formula; space group; functional; result
monoclinic ordered Cd0.5Hg0.5Se; Cm; SG4; "volume of the conventional unit cell 458.2 Å³; number of atoms in the cell 16"
Ca2Pt5AuAl4; Cmmm; r2SCAN-L; "unit-cell volume (24 atoms) 435.7 Å³; volume per atom 18.15 Å³"